DFT results

[r2SCAN+rVV10] orthorhombic KSe (space group #71): calculated least direct gap = 1.54 eV
[DFT-r2SCAN] CsCl-type TiRu, +3% (110) biaxial strain: density of states within about 0.2 eV of the Fermi level = 0.229 states/eV per atom, mean Fermi velocity = 7.053 10⁵ m/s, Drude plasma energy (mean over directions) = 4.481 eV, resistivity times mean free path, ρλ (mean over directions) = 17.54 10⁻¹⁶ Ω m², energy relative to the unstrained cell = 29.56 meV/atom, mean in-plane stress, positive in tension = 10.44 GPa